Compound, Space group, Case, Theory, Remark, Result
Ba₃Cl₂O₅Tm₂, I4/mmm, -, r2SCANh, -, calculated gap between filled and empty levels 4.182 eV; largest spin moment on one atom 1.960 μB
Cd₃SeTe₃Zn, Pmm2, "antimony incorporated on the cadmium sublattice (SbCd) (next to 1 Se and 3 Te), 1 in 12", hybrid DFT (HSE06), -, calculated gap between filled and empty levels 0.607 eV; net spin moment of the cell 1 μB; largest spin moment on one atom 0.341 μB
InAl5As5Sb, Cm, "neutral As vacancy (site 1 of 5), 36-atom cell", DFT-PBEsol, -, calculated gap between filled and empty levels 0.000 eV
CuAu-ordered CuInS₂, -, "antimony incorporated on the indium sublattice (SbIn), 25% Sb", PBEsol+D3(BJ), -, calculated gap between filled and empty levels 0.000 eV
Ca₂O₄Sn, Pbam, "vanadium incorporated on the tin sublattice, 1 in 4", DFT-PBEsol, -, calculated gap between filled and empty levels 0.721 eV
CrMo₂S₂Se₄, P3m1, "arsenic incorporated on the selenium sublattice (AsSe) (site 2 of 4), 1 in 16", r2SCAN+rVV10, "doubtful: the moment doesn't fit the electron count, so bands are partly filled on this k-mesh", calculated gap between filled and empty levels 0.000 eV
kesterite Cu₂GeTe₄Zn, -, "manganese incorporated on the zinc sublattice (MnZn), 1 in 4", BEEF-vdW, "doubtful: the moment doesn't fit the electron count, so bands are partly filled on this k-mesh", calculated gap between filled and empty levels 0.000 eV
karrooite (MgO₅Ti₂), -, "iridium incorporated on the titanium sublattice (IrTi), 1 in 12", vdW-DF-C09, -, calculated gap between filled and empty levels 0.208 eV
GeSi₇, Pmn2₁, "neutral silicon interstitial (Siᵢ), 32-atom cell", revTPSS, -, calculated gap between filled and empty levels 0.000 eV
BaO₈S₂V, R-3, "chromium incorporated on the vanadium sublattice (Cr_{V}), 1 in 4", hybrid DFT (HSE06), -, calculated gap between filled and empty levels 3.562 eV; net spin moment of the cell 13 μB; largest spin moment on one atom 3.424 μB
Bi₂Sr₃, R-3c, "neutral hydrogen in an interstitial position (Hᵢ), 30-atom cell", hybrid DFT (HSE06), -, calculated gap between filled and empty levels 0.506 eV; net spin moment of the cell 1 μB; largest spin moment on one atom 0.321 μB
NiCdF6, R-3, "Ag substituting for Cd, 1 in 4", r2SCANh, -, calculated gap between filled and empty levels 0.000 eV; net spin moment of the cell 1 μB; largest spin moment on one atom 0.716 μB
AlInN₂, Cm, "antimony incorporated on the nitrogen sublattice (SbN) (site 2 of 6), 1 in 16", vdW-DF-cx, -, calculated gap between filled and empty levels 0.000 eV
As₂Ga₂InP, P3m1, "neutral arsenic-site vacancy (VAs) (next to 4 In), 36-atom cell", hybrid DFT (HSE06), -, calculated gap between filled and empty levels 0.000 eV
GaN, P4₂/mnm, "neutral gallium-site vacancy (VGa), 32-atom cell", DD-RSH-CAM, -, calculated gap between filled and empty levels 1.305 eV; net spin moment of the cell 3 μB; largest spin moment on one atom 0.650 μB
PtSbAs, P213, "neutral Sb-on-As antisite, 48-atom cell", DFT (r2SCAN), -, calculated gap between filled and empty levels 0.103 eV
GeSi₁₃, C2, "neutral silicon-site vacancy (VSi) (site 5 of 7), 56-atom cell", hybrid DFT (HSE06), -, calculated gap between filled and empty levels 0.000 eV
Al₆As₅Sb, Pmm2, "neutral antisite aluminum on the antimony sublattice (AlSb), 72-atom cell", DFT (r2SCAN), "doubtful: the moment doesn't fit the electron count, so bands are partly filled on this k-mesh", calculated gap between filled and empty levels 0.000 eV
CSn₂Y₄, I4/mmm, -, r2SCAN+SOC, -, calculated gap between filled and empty levels 0.000 eV
chalcopyrite CuGaSe₂, -, "chromium incorporated on the copper sublattice (CrCu), 1 in 8", HISS, -, calculated gap between filled and empty levels 1.265 eV; net spin moment of the cell 5 μB; largest spin moment on one atom 4.181 μB
In₆PSb₅, Cm, -, SCAN+rVV10, -, calculated gap between filled and empty levels 0.000 eV
triclinic CuO₄W, P-1, "indium incorporated on the tungsten sublattice (InW), 1 in 4", hybrid DFT (HSE06), not the ground state, calculated gap between filled and empty levels 1.698 eV; net spin moment of the cell 3 μB; largest spin moment on one atom 1.121 μB
Cu2MnSiSe4, I-42m, "Sb substituting for Si, 1 in 4", r2SCAN+rVV10, -, calculated gap between filled and empty levels 0.000 eV
As₁₄Au₂Te₁₉, P1, far pair, hybrid DFT (HSE06), -, calculated gap between filled and empty levels 0.000 eV
As₄Fe, C2/m, "sulfur incorporated on the arsenic sublattice (SAs) (next to 3 As and 1 Fe), 1 in 24", DFT (r2SCAN), -, calculated gap between filled and empty levels 0.000 eV